Calculated properties

CsNaMg2AsP [Imm2]; SCAN+rVV10; unit cell volume: 661.1 Å³; number of atoms in the cell: 24
V4AlGa [Cmmm]; PBEsol; unit cell volume: 163.8 Å³; number of formula units Z: 2
Ta2Ir [I4/mmm]; HSE06; unit cell volume (Z = 2): 100.3 Å³; volume per atom: 16.72 Å³
MnVP2Br2 [Pm]; PBEsol; unit cell volume: 105.8 Å³; number of formula units Z: 1; volume per atom: 17.64 Å³
ZrNbZn2 [Amm2]; MACE-MPA-0 (machine-learned potential); unit cell volume (Z = 2): 139.7 Å³
Ti3MoAl2 [P4/mmm]; WC; unit cell volume (6 atoms): 95.01 Å³
Mn2Zr5O12 [P-1]; r²SCAN+U; unit cell volume (19 atoms): 229.5 Å³
CdZnS2 [Pmc2_1]; Stillinger-Weber (force field); unit cell volume: 177.4 Å³; number of formula units Z: 2
Cs3Li2GeAsP2 [Cmcm]; rev-vdW-DF2; unit cell volume: 1081 Å³; number of formula units Z: 4
GdCo9Ge2 [I4_1/amd]; PBE+U; unit cell volume: 613.4 Å³; number of formula units Z: 4; volume per atom: 12.78 Å³
Au3Cd [I4/mmm]; r²SCAN; unit cell volume: 288.3 Å³; number of atoms in the cell: 16
BaSrZr2O6 [I-42m]; PBEsol; unit cell volume (20 atoms): 283.3 Å³; volume per atom: 14.16 Å³